Calculated properties

formula & space group & functional & result \\
\hline
Pb3Mg3HfO6(SO4)2 & P321 & r²SCAN+rVV10 & volume of the conventional unit cell 326.8 Å³; number of atoms in the cell 23 \\
Mg7S3Se2Te2 & Imm2 & GGA-PBE & unit cell volume 757.0 Å³; number of atoms in the cell 28 \\
Ga2AlB3N2Sb4 & Cm & PET-MAD-S 1.6 (machine-learned potential) & unit cell volume 429.0 Å³; number of atoms in the cell 24 \\
La2Ni4PtSb3 & P-4m2 & r²SCAN & volume of the unit cell (Z = 1) 194.4 Å³ \\
Mg2Cd2Se3Te & Pmm2 & SevenNet-l3i5 (machine-learned potential) & unit cell volume 240.3 Å³; number of atoms in the cell 8 \\
Pb2AlTaO6 & P4/mmm & DFT-LDA & unit cell volume 118.3 Å³; number of formula units Z 1 \\
Zr2TaNbGe2 & Immm & HSE & unit cell volume 222.1 Å³; number of atoms in the cell 12 \\
AlCl3 & R-3 & optB88-vdW & unit-cell volume (hexagonal axes) 529.5 Å³; number of formula units Z 6; volume per atom 22.06 Å³ \\
SrSn2Bi & R-3m & r²SCAN+rVV10 & unit cell volume (hexagonal axes) 2179 Å³; number of formula units Z 18 \\
Ba2OS & R-3m & PBE+D3(BJ) & volume of the conventional unit cell (hexagonal axes, 12 atoms) 316.8 Å³ \\
TiAlCu3 & R3m & EAM (force field) & cell volume V (hexagonal axes, Z = 3) 212.3 Å³; volume per atom 14.15 Å³ \\
MnCo2Al & I4/mmm & GGA-PBEsol & unit cell volume 88.79 Å³; number of atoms in the cell 8; volume per atom 11.10 Å³ \\
SnGe2 & P-3m1 & PET-OMat-S (machine-learned potential) & volume of the conventional unit cell (6 atoms) 168.3 Å³ \\
Y3CdAlS7 & P6_3 & GGA-PBEsol & unit cell volume (24 atoms) 490.2 Å³ \\
Y2Ni2Ge & C2/c & r²SCAN & unit cell volume 362.6 Å³; number of formula units Z 4 \\
SnCO4 & C2 & MACE-MPA-0+D3(BJ) (machine-learned potential) & unit cell volume 402.0 Å³; number of formula units Z 4; volume per atom 16.75 Å³ \\